NaCoC (space group Cmce) | DFT-r2SCAN | cell volume 337.2 Å³ | number of atoms in the cell 24
AgI (space group Fm-3m) | PET-OMat-S (machine-learned potential) | cell volume 232.2 Å³ | number of atoms in the cell 8
InAl3N4 (space group R3m) | DFT-r2SCAN | cell volume (hexagonal axes) 279.1 Å³ | number of formula units Z 3
TlSe-type TlInS2 (space group I4/mcm) | DFT-PBEsol | cell volume 396.2 Å³ | number of atoms in the cell 16